Computed values

We ran r²SCAN+rVV10 on NpInMgCl6 in P-31c and found that its spontaneous magnetization is 0.17 T. We ran PET-OMAD-S (machine-learned potential) on AuPd4Nb5 in P4/mmm and found that its G_H is 80.97 GPa, its VRH-averaged elastic modulus E is 211.9 GPa, its C11 is 302.4 GPa, its C12 is 103.0 GPa, its C13 is 142.0 GPa and its C33 is 285.1 GPa. When Pd7Mg3P2 in Cmmm is calculated with DFT-r2SCAN, the density of electronic states at ε_F is 0.35 per eV per atom. We ran r²SCAN+U on ZnFe2(PO4)2 in C2/c and found that its cell volume per atom is 11.2 Å³/atom. When a Va_Si-Mg_Si pair in 4H-silicon carbide is calculated with DFT-HSE06 (remark: Mg_Si–v_Si can rearrange into a lower defect; v_Si can rearrange into a lower defect), the binding energy of the complex (p-type limit, E_F = E_v, positive = bound) is 1.21 eV. When Be2NaRb3H8 in P-3m1 is calculated with r²SCAN shifted to the HSE06 gap, the real part of the refractive index at 589 nm with the electric field perpendicular to c is 1.67 and the c-axis refractive index at 589 nm is 1.66. We ran DFT-r2SCAN on a UHgPb2O8(100) slab in Pmmm and found that its specific surface energy is 0.62 J/m². We ran DFT-HSE06 on an Au2Pd2Mo(10-10) slab in P-3m1 (thickness t = 9.7 Å) and found that its WF is 4.62 eV. When SnBaSb2 in I4/mcm is calculated with r²SCAN+rVV10, the shear modulus G is 21.2 GPa, the Young's modulus is 53.2 GPa, the Poisson's ratio is 0.26, the ρ_calc is 6.20 g/cm3, the incompressibility K is 36.3 GPa and the A_U is 0.12. When LaRb3O3 in Imma is calculated with DFT-r2SCAN, the rubidium 4p occupation number per atom is 5.9, the Rb 4p-band center vs. VBM (occupied states) is -10.86 eV, the lanthanum 5d occupation number per atom is 1.4, the La 5d-band center vs. VBM (occupied states) is -1.37 eV, the lanthanum 4f occupation number per atom is 0.2 and the La 4f-band center vs. VBM (occupied states) is -0.71 eV. When Va_O in Bi2S6O21 in P-1 (Wyckoff 2i, x = 0.23, y = 0.7, z = 0.03, growth conditions giving the defect its lowest formation energy) is calculated with r²SCAN with HSE06 band edges (remark: further charges may be stable), the defect formation energy with E_F halfway between the VBM and CBM is 0.22 eV. When Gd on Ba's site in Ba2Sn in Pnma (site 4c at 0.15 0.25 0.58) is calculated with DFT-HSE06 (remark: further charges may be stable; 4f levels left out), the (+/0) CTL above the VBM is 0.36 eV and the donor ionization energy (+/0) is 0.00 eV. When CrPdO4 in I4_1md is calculated with DFT-r2SCAN, the mean atoms-in-molecules (AIM) charge on Pd is 1.61 e, the mean atoms-in-molecules (AIM) charge on Cr is 2.09 e and the mean atoms-in-molecules (AIM) charge on O is -0.92 e. When CdCuTl2Cl6 in I4/m is calculated with DFT-HSE06, the calculated band gap E_g is 2.21 eV. We ran DFT-r2SCAN on Al5Rh in Pmma and found that its resistivity–mean free path product along the worst axis is 23.4 ×10⁻¹⁶ Ω m². When GaPtPdLa in P-3m1 is calculated with DFT-r2SCAN, the ε′(633 nm) is -1.5 and the absorptive part ε_2 of the complex permittivity for 633 nm light is 9.7. We ran r²SCAN+rVV10 with HSE06 band edges on 1L-MoSTe/1L-WSSe (remark: this method failed a lab check: barrier for holes) and found that its barrier height for holes going from the bottom layer to the top layer is -0.444 eV. When a HfScN2(110) slab in P4/mmm (HfScN2 termination above HfScN2) is calculated with DFT-r2SCAN, the specific surface energy is 1.56 J/m². We ran DFT-r2SCAN on Cs3(B12H12)Cl in R-3m and found that its static dielectric constant κ is 5.5. When SnTi4C2Sb in P-6m2 is calculated with DFT-r2SCAN (remark: metallic, and in good metals electrons carry most of the heat), the B/G ratio is 1.80, the longitudinal sound velocity is 6.31 km s⁻¹, the transverse elastic wave velocity v_t is 3.57 km s⁻¹, the mean sound speed is 3.97 km s⁻¹, the Θ_D is 480 K and the κ_L,min is 1.2 W m-1 K-1. We ran DFT-PBEsol on SnHgSTe in R3m and found that its cell volume per atom is 25.3 Å³/atom. We ran DFT-r2SCAN on Pd2Ca3 in R-3 (remark: metallic, and in good metals electrons carry most of the heat) and found that its electronic part of the thermal conductivity at 300 K derived from the electrical resistivity via the W–F law is 36 W m-1 K-1, its B/G ratio is 2.13, its longitudinal sound velocity is 3.97 km s⁻¹, its transverse elastic wave velocity v_t is 2.13 km s⁻¹, its mean sound speed is 2.38 km s⁻¹, its Θ_D is 239 K and its κ_L,min is 0.52 W m-1 K-1. We ran DFT-HSE06 on NaYPu2S4 in P2/m and found that its calculated band gap E_g is 0.00 eV. When AuPd3Am2Si4 in P-4m2 is calculated with DFT-r2SCAN, the Am 6d contribution to N(E_F) in states per eV per Am atom is 0.54, the Am 5f contribution to N(E_F) in states per eV per Am atom is 1.05, the Pd 4d contribution to N(E_F) in states per eV per Pd atom is 0.32, the Au 5d contribution to N(E_F) in states per eV per Au atom is 0.13 and the Si 3p contribution to N(E_F) in states per eV per Si atom is 0.36. We ran SevenNet-l3i5+D3(BJ) (machine-learned potential) on SbBr3 (antimony tribromide) in P-1 (pressurized to 1 GPa) and found that its lowest optical-branch frequency at the BZ center (negative for an imaginary mode) is 27.54 1/cm. When C11H13BrO in P21 is calculated with r²SCAN+rVV10, the bromine 4p occupation number per atom is 5.0 and the Br 4p-band center vs. VBM (occupied states) is -2.25 eV. We ran DFT-HSE06 on In2Ba2Se5 in Pna2_1 and found that its calculated lowest direct bandgap is 2.31 eV and its calculated SOC-corrected band gap is 2.22 eV. We ran DFT-r2SCAN on In2TeS in Ima2 ((001) biaxial strain, ε = +2.4%) and found that its cell volume per atom is 30.8 Å³/atom. We ran DFT-r2SCAN on GaFe2CrC in P4/mmm and found that its Cr 3d contribution to N(E_F) in states per eV per Cr atom is 1.03, its Fe 3d contribution to N(E_F) in states per eV per Fe atom is 0.80, its Ga 4s contribution to N(E_F) in states per eV per Ga atom is 0.012, its Ga 4p contribution to N(E_F) in states per eV per Ga atom is 0.091 and its C 2p contribution to N(E_F) in states per eV per C atom is 0.055. When Sn2Ni2TiZr in Pm is calculated with DFT-r2SCAN, the calculated lowest direct bandgap is 0.56 eV and the calculated SOC-corrected band gap is 0.56 eV. We ran HSE06 + SOC on electrons as charge carriers in VSr2N3 in Cmce and found that its Seebeck coefficient at 900 K and a carrier concentration of 1e+18 cm⁻³ is -650 μV/K, its Seebeck coefficient at 900 K and a carrier concentration of 1e+19 cm⁻³ is -452 μV/K, its Seebeck coefficient at 900 K and a carrier concentration of 1e+20 cm⁻³ is -259 μV/K and its Seebeck coefficient at 900 K and a carrier concentration of 1e+21 cm⁻³ is -94 μV/K. We ran DFT-r2SCAN on TiPd3Sn in Cmcm and found that its mean interband ε″ (800–2500 nm) is 26.